Computed values

With DFT-r2SCAN, we obtain for a-SiO2/largely crystalline HfO2 with a layer of (B,Ga)Ox, B:Ga = 75:25 (remark: a learned potential made the glass) a threshold-voltage change (ΔVTH) of 0.026 V, a thickness increment Δt of 2.164 Å and an energy per cation with respect to the bulk crystalline oxide of 0.188 eV.
With DFT-r2SCAN, we obtain for a-SiO2/largely crystalline HfO2 with a layer of (La,Pr)Ox, La:Pr = 50:50 (remark: a learned potential made the glass) a threshold-voltage change (ΔVTH) of -0.665 V, a thickness increment Δt of 2.898 Å and an energy per cation with respect to the bulk crystalline oxide of -0.491 eV.
Calculations on SiO2/HfO2 (amorphous, oxide dipole layer with Lu/Y = 50/50) with DFT-r2SCAN (remark: a learned potential made the glass) yield a threshold-voltage change (ΔVTH) of -0.373 V, a thickness increment Δt of 2.51 Å and an energy per cation with respect to the bulk crystalline oxide of 0.069 eV.